First-principles data

Compound  Space group  Method  Total magnetic moment [μB/formula unit]
Fe3PtN  Pm-3m  r2SCAN+SOC  8.73
Pa3Sb4  I-43d, #220  r2SCAN+rVV10  2.98
CsSrBi  P4/nmm  r2SCAN meta-GGA  0.00
CrVS4  P2/m, #10  PBE+D3(BJ)  0.00
chalcopyrite MgSnAs2  -  HSE06 hybrid DFT  0.00
Ag3PSe4  Pmn21, #31  HSE06 hybrid DFT  0.00
γ′-Ni3Al  -  LAK  1.05
CrAlSi  Fdd2, #43  r2SCAN meta-GGA  1.00